Simulation summary

NbI5 in P-1, no. 2 by optB88-vdW → unit-cell volume (Z = 2) 465.6 Å³